First-principles data

compound, symmetry, theory, remark, formation enthalpy [eV/atom]
HfSnTe3, Pnma, r2SCAN+rVV10, -, -0.68
La2VReSb2O12, P21/m, r2SCAN meta-GGA, -, -2.42
orthorhombic La3Pd3Zn8, Immm, r2SCAN meta-GGA, -, -0.54
rhombohedral Mg2Zn3Se5, R3m, r2SCAN meta-GGA, -, -1.08
tetragonal Ca4SbAsO, I4mm, r2SCAN meta-GGA, -, -1.91
orthorhombic LaCuAu2, Cmcm, PET-OMat-S (machine-learned potential), -, -0.55
monoclinic PtGa2SiS6, C2/m, r2SCAN+rVV10, -, -0.67
monoclinic MgK2SiTeSe3, Cm, DFT-LDA, doubtful: it includes the strain energy of another functional's geometry, -1.01
monoclinic Ba5B3O9F, Cm, DFT (PBEsol), -, -2.96
triclinic C18H15ClN4O2, P-1, r2SCAN+rVV10, -, -0.12
monoclinic K3Cr2P3S12, P2_1/c, r2SCAN+rVV10, -, -0.89
rhombohedral CaCuF6, R-3, DFT-LDA, doubtful: it includes the strain energy of another functional's geometry, -2.31
ScIrMo4O12, Cmm2, r2SCAN+U, -, -2.11
Ca3TeS2, P-3m1, r2SCAN+rVV10, -, -2.25
Al2TeSe2, I41md, r2SCAN+rVV10, -, -0.85
trigonal RuNiCu9Al, P3m1, DFT (PBEsol), -, 0.07
WIr2Zn, P4/mmm, r2SCAN meta-GGA, -, -0.34
tetragonal Cu2CoBr4, I-42m, r2SCAN meta-GGA, -, -0.59
orthorhombic WRuCoCu, Pmmm, r2SCAN+rVV10, doubtful: it includes the strain energy of another functional's geometry, 0.20
trigonal MgCd2SSe2, P3m1, DFT (PBEsol), -, -0.76
monoclinic PbAm2Si2S8, Cc, r2SCAN meta-GGA, -, -1.25
LiCd2GaTe4, I-42m, DFT (PBEsol), -, -0.49
tetragonal WFe2B2, P4/mbm, r2SCAN meta-GGA, -, -0.30
monoclinic Cs2PaI8, C2/m, r2SCAN+rVV10, -, -1.15